DFT results

Within HSE06 hybrid DFT, the (112̄0) face of RbAlSbH (#160) (8.7 Å film) is found to have a geometric slab thickness excluding atomic radii of 7.178 Å and a shortest interatomic contact of 1.642 Å.